Computed values

Sr2ScGaS5 (space group Cmc21) was studied in r2SCAN, where its unit cell volume equals 825.5 Å³ and its number of formula units Z equals 4.
Within HISS, TaAl3 (space group Fm-3m) is found to have a conventional cell volume (Z = 4) of 258.0 Å³ and a volume per atom of 16.13 Å³.
MgCd2WO6 (space group R3) was studied in r2SCAN, where its cell volume (hexagonal axes, Z = 3) equals 347.9 Å³ and its volume per atom equals 11.60 Å³.
Within r2SCAN, Pt2Ni3Al5 (space group P4/mmm) is found to have a cell volume V of 128.0 Å³ and a number of atoms in the cell of 10.
ordered Ni3Ge0.5Si0.5 (space group P4/mmm) was studied in PET-OMat-S (machine-learned potential), where its unit-cell volume equals 88.24 Å³ and its number of atoms in the cell equals 8.
InSbTe3 (space group P-1) was studied in PBE+D3(BJ), where its unit-cell volume (10 atoms) equals 307.3 Å³.
Within r2SCAN, Pt7PdGeSi7 (space group Pm) is found to have a volume of the unit cell of 243.7 Å³ and a number of formula units Z of 1.
Cs2UNpS4 (space group P2/m) was studied in r²SCAN+rVV10, where its unit cell volume (8 atoms) equals 240.7 Å³ and its volume per atom equals 30.09 Å³.
LiCe4Ge4 (space group Pnma) was studied in r2SCAN, where its unit cell volume (36 atoms) equals 922.7 Å³ and its volume per atom equals 25.63 Å³.
Within MACE-MPA-0 (machine-learned potential), TeO3 (space group R-3c) is found to have a volume of the unit cell (hexagonal axes, Z = 6) of 291.8 Å³.
Within PET-OMAD-S (machine-learned potential), BaS3 (space group Aea2) is found to have a unit cell volume (16 atoms) of 437.7 Å³ and a volume per atom of 27.36 Å³.
CaRu2O6 (space group P-31m) was studied in PBEsol, where its volume of the conventional unit cell (Z = 1) equals 111.6 Å³.
Within PBE, NiCuAl2 (space group P3m1) is found to have a volume of the conventional unit cell of 54.39 Å³ and a number of atoms in the cell of 4.
Within r2SCAN, TiSi2GeO8 (space group P-1) is found to have a unit cell volume of 105.8 Å³ and a number of formula units Z of 1.
Within PET-MAD-S 1.6 (machine-learned potential), In3GaP4 (space group Pm) is found to have a unit cell volume of 194.2 Å³ and a number of atoms in the cell of 8.
Within CHGNet 0.3.0 (machine-learned potential), Li4FeCo3O8 (space group R-3m) is found to have a volume of the conventional unit cell (hexagonal axes) of 406.8 Å³ and a number of atoms in the cell of 48.